Simulation summary

Boltzmann equation in r2SCAN+U gives pseudolyonsite (V2Cu3O8) an off-diagonal share of the phonon thermal conductivity at room temperature in an r2SCAN+U BTE calculation of 8.50 % and an average frequency-normalised phonon broadening at room temperature from r2SCAN+U Boltzmann transport calculations of 2.05 %.
r2SCAN+rVV10 gives monoclinic UY2Na3Se6 (C2/m) a mean Bader basin volume V_Bader of Na of 9.6 Å3, a mean Bader basin volume V_Bader of Y of 15.2 Å3, a mean Bader basin volume V_Bader of U of 22.2 Å3 and a mean Bader basin volume V_Bader of Se of 37.9 Å3.
HSE predicts that chalcopyrite AgAlS2 (I-42d) has a calculated VBM–CBM gap of 3.14 eV. Experimentally, AgAlS2 (I-42d) has a band gap of 3.13 eV (chalcopyrite).
r2SCAN+rVV10 shifted to the HSE06 gap predicts that hexagonal K3Se2S (P-62m) has a refractive index perpendicular to the c axis at 589 nm of 1.80 and a refractive index at 589 nm for light polarized along c of 2.24.